Simulation summary

Calculations on MoCo2CuAl4 (R-3m) with r2SCAN-L yield a power reflection coefficient at 589 nm of 46.71 %, an index of refraction at 589 nm of 2.764, an optical constant k at λ = 589 nm of 2.565, an index of refraction at 193 nm of 1.964 and an optical constant k at λ = 193 nm of 2.582.